Simulation summary

crystal & symmetry & case & functional & remark & result & experiment \\
\hline
hexagonal Ta5Si3N & #193 & - & r2SCAN+rVV10 & - & work of adhesion to MgO(001) by r2SCAN+rVV10 1.14 J/m²; wetting ratio with MgO(001) by r2SCAN+rVV10 0.22 & - \\
tetragonal NiAl2S4 & #91 & - & r2SCAN & - & rms displacement along one axis at 298 K (Ni) 0.081 Å; rms displacement along one axis at 298 K (Al) 0.080 Å; rms displacement along one axis at 298 K (S) 0.076 Å & - \\
tetragonal K4Ag3Cl10 & #139 & - & r2SCAN+rVV10 & - & interband ε2 (0.5 eV) 25; interband ε2 (0.75 eV) 18; interband ε2 (1 eV) 2.6; interband ε2 (1.25 eV) 2.4; interband ε2 (1.5 eV) 1.4; interband ε2 (2 eV) 0.86 & - \\
GaPTeS3 & P1 & - & r2SCAN+rVV10 & - & shear modulus 16.2 GPa; Young's modulus 40.2 GPa; Poisson ratio 0.24; density 3.57 g/cm³; hydrostatic bulk modulus 23.7 GPa; universal anisotropy index 3.6 & - \\
cubic MgYCu4 & #216 & - & LDA & doubtful: it includes the strain energy of another functional's geometry & formation energy -0.2 eV per atom & - \\
Sr2PdAuSb2 & P-6m2 & - & r2SCAN+rVV10 & - & unscreened plasma energy of free electrons 3.58 eV; least unscreened plasma energy over polarisations 0.32 eV; lowest plasmon 12.14 eV; interband onset 0.47 eV; sunlight absorbed by an opaque piece 56 %; daylight through a 10 nm film 34 % & - \\
triclinic Sr2CoMnSi2O10 & #2 & - & r2SCAN & - & bulk modulus 121 GPa & - \\
rhombohedral Pd3In2S2 & #166 & - & r2SCAN & - & colour CIELAB (L*) 71; colour CIELAB (a*) -1; colour CIELAB (b*) 5; colour CIELAB (C*) 5 & - \\
cubic Ba2RuZnO6 & #225 & +1% [111] uniaxial strain & HSE06 & not the ground state; doubtful: the run may have ended in a false, metastable or unconverged electronic or spin state & theoretical band gap 0.0 eV & - \\
K2PdSe2 & Immm & - & HSE06 with spin–orbit coupling & - & undoped Seebeck coefficient with scattering by density of states (900 K) -305 μV/K & - \\
rhombohedral Yb3Pd4 & #148 & - & r2SCAN & - & states at the Fermi level per eV per atom of its element (Yb 5d) 0.37; states at the Fermi level per eV per atom of its element (Yb 4f) 4.21; states at the Fermi level per eV per atom of its element (Pd 4d) 0.15 & - \\
tetragonal CuGa2AsS2 & #119 & n-type conduction & HSE06 with spin–orbit coupling & - & highest power factor over relaxation time (300 K) 1.5 ×10¹⁰ W/(m K² s); highest power factor over relaxation time (600 K) 4.2 ×10¹⁰ W/(m K² s); highest power factor over relaxation time (900 K) 13 ×10¹⁰ W/(m K² s) & - \\
rhombohedral HgIn4As4Se & #160 & hole transport & r2SCAN with spin–orbit coupling & The undoped crystal's own electrons and holes change the coefficient by 10 μV/K or more up to 10¹⁹ per cm³ at 300 K, up to 10¹⁹ at 600 K and up to 10²⁰ at 900 K, and the second set's often at heavier doping and lower temperature too. Those values, of which some even have their sign reversed, hang on the gap, and on giving electrons and holes the same relaxation time. r2SCAN can close a real gap & Seebeck coefficient at 900 K (doping 1e+18 per cm³) -71 μV/K; Seebeck coefficient at 900 K (doping 1e+20 per cm³) 207 μV/K; Seebeck coefficient at 900 K (doping 1e+21 per cm³) 111 μV/K & - \\
rhombohedral Ca3Cu2Al7 & #166 & - & r2SCAN & - & bulk modulus 72 GPa & - \\
orthorhombic GdScO3 & #62 & - & r2SCAN, quasi-harmonic to first order & - & mean linear thermal expansion at 300 K by r2SCAN 7.6 10⁻⁶/K; mean linear thermal expansion from 300 to 1000 K by r2SCAN 8.9 10⁻⁶/K; mean Grüneisen parameter at 300 K by r2SCAN 1.49; thermal pressure coefficient at 300 K by r2SCAN 3.92 MPa/K & linear thermal expansion coefficient = 10.9 10⁻⁶/K (orthorhombic perovskite, single crystal) \\
trigonal BaCaSi4 & #164 & - & PBEsol & - & volume 22 Å³ per atom & - \\
tetragonal HgInAlS4 & #82 & - & r2SCAN & - & shear modulus 20 GPa; Young's modulus 50 GPa & - \\
monoclinic Yb6Cl13 & #15 & - & r2SCAN & - & formation energy -2.7 eV per atom & - \\
tetragonal Mg4Ni3Sn8 & #115 & - & r2SCAN & - & volume 22 Å³ per atom & - \\
monoclinic Sr5Ga6O14 & #14 & Ga vacancy (V_Ga), Wyckoff 4e, fractional coordinates (0.39, 0.06, 0.21), defect formation energy minimized over allowed chemical potentials & r2SCAN with HSE06 band edges & further charges may be stable & formation energy with Fermi level at valence band top (charge -3) 10.59 eV & - \\
orthorhombic CaPdSi & #44 & - & r2SCAN & - & states at the Fermi level 0.38 per eV per atom & - \\
tetragonal Sr3CdIn2 & #123 & - & r2SCAN & - & volume 33 Å³ per atom & - \\
Rb2WI6 & I4/m & - & r2SCAN+U+rVV10 & - & volume 40 Å³ per atom & - \\
KMgF3(110) (Pm-3m) on top of BaTiO3(11-20) (R3m) & - & - & r2SCAN+rVV10 & - & work of separation 2.21 J/m²; shortest distance across 2.03 Å; interface dipole 0.299 eV & - \\
plumboselite (Pb3O2(SeO3)) & - & - & r2SCAN and r2SCAN+rVV10 & - & highest polar longitudinal frequency 795 cm-1 & - \\
monoclinic MgRuO4 & #14 & - & r2SCAN & - & bulk modulus 152 GPa & - \\
AgAlSnTe4 & I-4 & - & HSE06 with spin–orbit coupling & - & undoped conductivity over relaxation time (600 K) 0.00021 ×10¹⁸ per Ω m s; undoped conductivity over relaxation time (900 K) 0.0090 ×10¹⁸ per Ω m s & - \\
CaNi(AsO4)(OH) & P212121 & - & r2SCAN+U and HSE06 & - & static dielectric constant 9 & - \\
MgZn2-type YbCd2 & - & - & r2SCAN & - & absorption of a small sphere in water (400 to 700 nm) 25 μm²/μm³; absorption of a small sphere in water (700 to 1350 nm) 3.6 μm²/μm³ & - \\
rhombohedral Ca3Pd2 & #148 & Hf at the Ca position (Hf_Ca) (14-fold site), 1 in every 18 substituted & vdW-DF-C09 & - & density of states within about 0.4 eV of the Fermi level 0.447 states/eV per atom & - \\
tetragonal Ba2MnSi2O7 & #136 & - & r2SCAN+U & - & field gradient Vzz (Mn) 3.87 ×10²¹ V/m²; field gradient's asymmetry (Mn) 0.00; quadrupole coupling size (Mn) 30.9 MHz; highest NQR line (Mn) 9.27 MHz; field gradient Vzz (Si) 3.36 ×10²¹ V/m²; field gradient's asymmetry (Si) 0.65 & - \\
U2IrC2 & I4/mmm & 193Ir Mössbauer spectrum & r2SCAN & - & isomer shift against Ir metal (Ir) 1.50 mm/s & - \\